Computed values

Formula, Space group, Theory, Result
Co1 Ge1 Pd1, #63, r²SCAN, volume of the unit cell 164.8 Å³; number of atoms in the cell 12
F1 La1 O1, #70, GGA-PBEsol, volume of the unit cell (Z = 16) 749.8 Å³; volume per atom 15.62 Å³
Fr1 O5 Rb5 Zn2, #8, r²SCAN, volume of the unit cell (Z = 2) 591.0 Å³; volume per atom 22.73 Å³
Au1 Cu1 Ge1 Se3, #33, r²SCAN+rVV10, volume of the unit cell (Z = 4) 544.1 Å³; volume per atom 22.67 Å³
Bi1 La3 Lu1 Sb3, #38, GGA-PBEsol, volume of the unit cell 517.3 Å³; number of atoms in the cell 16
Mg3RuPd2Pb3, P-62m, PET-OMAD-S (machine-learned potential), volume of the unit cell 174.4 Å³; number of atoms in the cell 9
BaLa2ZnTe5, I4/mcm, PET-MAD-S 1.6 (machine-learned potential), volume of the unit cell 1206 Å³; number of atoms in the cell 36
ordered BaS0.25Se0.75, #47, GGA-PBEsol, volume of the unit cell (8 atoms) 274.1 Å³
As1 F5 Mn1 Sr3, #129, r²SCAN+U, volume of the unit cell 353.4 Å³; number of formula units Z 2
ordered NiGe0.5Si0.5, #4, MACE-MPA-0 (machine-learned potential), volume of the unit cell (8 atoms) 96.80 Å³
Co1 Nb1 P1, #189, GGA-PBEsol, volume of the unit cell 112.7 Å³; number of formula units Z 3
S3 Sn1 Ta1, #28, r²SCAN, volume of the unit cell (20 atoms) 461.4 Å³; volume per atom 23.07 Å³
half-Heusler TiIrSb, -, r²SCAN, volume of the unit cell 231.1 Å³; number of atoms in the cell 12; volume per atom 19.26 Å³
hexagonal ZnSe, -, r²SCAN, volume of the unit cell (Z = 2) 91.03 Å³
alpha-Mg2P2O7, P21/c, r²SCAN, volume of the unit cell (Z = 4) 478.7 Å³; volume per atom 10.88 Å³
Hf1 O5 Zn3, #194, r²SCAN, volume of the unit cell 213.7 Å³; number of formula units Z 2
AcLuO2Se, C2/m, GGA-PBEsol, volume of the unit cell (20 atoms) 380.3 Å³
Ruddlesden-Popper Sr2TiO4, -, HSE, volume of the unit cell 189.0 Å³; number of atoms in the cell 14; volume per atom 13.50 Å³
B4 Hf1 Mn1, #191, r²SCAN, volume of the unit cell (6 atoms) 53.16 Å³; volume per atom 8.860 Å³
C2 Ge1 O4 Si3, #5, r²SCAN+D3(BJ), volume of the unit cell 215.5 Å³; number of formula units Z 2
Bi1 Co4 In1, #187, r²SCAN, volume of the unit cell 89.16 Å³; number of formula units Z 1
As1 Bi1 Zr2, #194, r²SCAN, volume of the unit cell (Z = 2) 185.0 Å³
O7 Sc2 Si1 Ti1, #8, rigid-ion Morse (force field), volume of the unit cell 274.6 Å³; number of formula units Z 2
Cr1 Rh5, #123, r²SCAN, volume of the unit cell 80.28 Å³; number of atoms in the cell 6; volume per atom 13.38 Å³
In1 Nb3, #65, GGA-PBEsol, volume of the unit cell (8 atoms) 147.1 Å³
Al3 Ru1, #63, HSE, volume of the unit cell 239.5 Å³; number of formula units Z 4
Cr1 Fe2 Ni1, #99, PET-OMat-S (machine-learned potential), volume of the unit cell 44.81 Å³; number of atoms in the cell 4; volume per atom 11.20 Å³
Hf2 N1 Se1, #194, GGA-PBEsol, volume of the unit cell (Z = 2) 120.0 Å³
Hf1 O8 Sn3, #115, PET-OMat-S (machine-learned potential), volume of the unit cell 141.5 Å³; number of atoms in the cell 12
Ta4AlC2As, P-6m2, LDA, volume of the unit cell 111.2 Å³; number of atoms in the cell 8
Ge3 V1, #223, r²SCAN+rVV10, volume of the unit cell (Z = 2) 130.0 Å³; volume per atom 16.25 Å³
C2 Zr7, #194, r²SCAN, volume of the unit cell 351.0 Å³; number of atoms in the cell 18